Calculated properties

Pb3InO (Pm-3m)
functional: HSE06
unit cell volume (5 atoms): 126.5 Å³
volume per atom: 25.30 Å³

HgCd(SH)SCl (P2_1/m)
functional: HSE06+D3
unit cell volume: 269.5 Å³
number of atoms in the cell: 12

Rb2InBr5 (Cmcm)
functional: r²SCAN+rVV10
volume of the unit cell (32 atoms): 1182 Å³

CsLiTa2O6 (R3m)
functional: PBEsol
unit cell volume (hexagonal axes): 397.3 Å³
number of formula units Z: 3

MgZn2Te3 (Cmc21)
functional: PET-OMat-S (machine-learned potential)
volume of the conventional unit cell (24 atoms): 748.1 Å³

Cu5InTe4 (P1)
functional: r²SCAN+rVV10
cell volume V: 466.4 Å³
number of formula units Z: 2

Rh3Sn (P4/mmm)
functional: PBE
conventional cell volume (Z = 3): 185.6 Å³

GeSn5N8 (Pm)
functional: PET-MAD-S 1.6 (machine-learned potential)
volume of the unit cell: 222.5 Å³
number of formula units Z: 1

Sr2WO5 (C2/c)
functional: HSE06
cell volume (Z = 4): 470.4 Å³
volume per atom: 14.70 Å³

LaGaO3 (P6_3/mmc)
functional: PBEsol
volume of the unit cell (10 atoms): 139.7 Å³

MgCdZn2Se4 (Pmm2)
functional: HSE06
unit cell volume (8 atoms): 202.1 Å³

GaAl3SbPAs2 (Amm2)
functional: GFN1-xTB (tight binding)
unit cell volume: 367.3 Å³
number of formula units Z: 2

Ti5Si3B (P6_3/mcm)
functional: r2SCAN
unit cell volume (Z = 2): 250.9 Å³
volume per atom: 13.94 Å³

diopside (CaMgSi2O6)
functional: r²SCAN+D3
unit cell volume (40 atoms): 433.6 Å³

InTiGePSe6 (R3)
functional: optB88-vdW
unit-cell volume (hexagonal axes): 774.6 Å³
number of atoms in the cell: 30

Mg2Fe2Ge2N (C2/m)
functional: PBEsol
cell volume: 197.0 Å³
number of formula units Z: 2
volume per atom: 14.07 Å³

Be4SeS3 (P-43m)
functional: LAK
unit cell volume: 122.7 Å³
number of atoms in the cell: 8
volume per atom: 15.34 Å³

NiAs-type NbS (P6_3/mmc)
functional: r2SCAN
unit-cell volume: 62.44 Å³
number of formula units Z: 2
volume per atom: 15.61 Å³

W3MoCrN5 (P3m1)
functional: SevenNet-l3i5 (machine-learned potential)
cell volume: 101.0 Å³
number of atoms in the cell: 10

SiO2 (Fd-3m)
functional: rigid-ion Morse (force field)
unit cell volume: 408.2 Å³
number of formula units Z: 8
volume per atom: 17.01 Å³

PdF3 (P42nm)
functional: r2SCAN
unit cell volume (16 atoms): 217.1 Å³

HgAsSe3 (C2/m)
functional: PBE+D3(BJ)
unit cell volume (Z = 4): 515.3 Å³
volume per atom: 25.76 Å³

LaYO3 (P3m1)
functional: PBEsol
volume of the unit cell: 73.01 Å³
number of atoms in the cell: 5

RuWCN (Pmm2)
functional: SevenNet-l3i5 (machine-learned potential)
volume of the conventional unit cell (Z = 1): 40.96 Å³

LiSiSe2 (P-1)
functional: r2SCAN
unit cell volume: 545.8 Å³
number of atoms in the cell: 24
volume per atom: 22.74 Å³

Zn2SeS (P-4m2)
functional: MACE-MPA-0 (machine-learned potential)
unit cell volume: 87.74 Å³
number of formula units Z: 1

CoBe3 (I4/mmm)
functional: r2SCAN
unit-cell volume: 66.56 Å³
number of atoms in the cell: 8

AlN (P-6m2)
functional: PBEsol
cell volume V: 17.71 Å³
number of formula units Z: 1

AgGaHfS4 (Imma)
functional: r²SCAN+rVV10
unit cell volume (28 atoms): 578.5 Å³

Mg3Pt2Au (P4/mmm)
functional: HSE06
unit-cell volume: 97.13 Å³
number of atoms in the cell: 6
volume per atom: 16.19 Å³

KTlBr2 (P4/mmm)
functional: r2SCAN
conventional cell volume: 147.0 Å³
number of formula units Z: 1

WS2 (P-6m2)
functional: HSE06+D3
unit cell volume (Z = 3): 166.0 Å³